compound  symmetry  system  functional  remark  result
ReTa<sub>6</sub>Tc  I4/mmm, no. 139  -  r2SCAN meta-GGA  -  L* 77; CIELAB red-green coordinate a* 5; b* 2; C* 5
Ge<sub>2</sub>NiRh  Pmc2<sub>1</sub>, no. 26  -  r2SCAN meta-GGA  -  B<sub>0</sub> 162 GPa
gamma-N<sub>4</sub>Sn<sub>3</sub>  -  temperature: 300  Boltzmann equation in the hybrid HSE06  -  average κ<sub>L</sub> at 300 K (HSE06, BTE) 45.16 W/(m K); HSE06 Boltzmann-transport lattice thermal conductivity κ<sub>l</sub> along the poorest-conducting direction at 300 K 45.16 W/(m K); max-to-min anisotropy ratio of the phonon thermal conductivity at 300 K from HSE06 BTE calculations 1.00; HSE06-BTE average phonon linewidth normalized by frequency at 300 K 0.72 %; off-diagonal fraction κ<sub>OD</sub>/κ<sub>L</sub> at 300 K from phonon Boltzmann transport at the HSE06 level 1.53 %
CSTe<sub>2</sub>Y<sub>4</sub>  P2/m, no. 10  -  r2SCAN meta-GGA  -  average QTAIM atomic volume of Y 15.9 Å3; average QTAIM atomic volume of C 23.2 Å3; average QTAIM atomic volume of Te 38.1 Å3; average QTAIM atomic volume of S 27.7 Å3
Ge<sub>2</sub>PbTe<sub>3</sub>  Cm, no. 8  -2% (001) biaxial strain  DFT (PBEsol)  -  strain-induced change in total energy 3.152 meV atom⁻¹; ⟨σ<sub>∥</sub>⟩ (tension positive) -0.926 GPa
BaCu2HfS4  I222  +2.4% uniaxial strain along [100], other dimensions held  r2SCAN meta-GGA  -  computed band gap 1.63 eV
BaO<sub>6</sub>V<sub>4</sub>  P4/mmm, no. 123  -  revTPSS  doubtful: it includes the strain energy of another functional's geometry  formation enthalpy -2.38 eV atom⁻¹
Ga<sub>3</sub>Zn<sub>5</sub>  I-4m2, no. 119  -  r2SCAN meta-GGA  -  L* 93; CIELAB red-green coordinate a* 2; b* -3; C* 4